crystal	space group	theory	remark	result
KBC₂O₆	C2, no. 5	r²SCAN	-	volume of the unit cell 242.2 Å³; number of formula units Z 2
TaAgCuAl	P4mm, no. 99	SevenNet-0 (machine-learned potential)	doubtful: it relaxed to a cell whose proportions differ from the given one's by over 8%	volume of the unit cell 59.69 Å³; number of atoms in the cell 4; volume per atom 14.92 Å³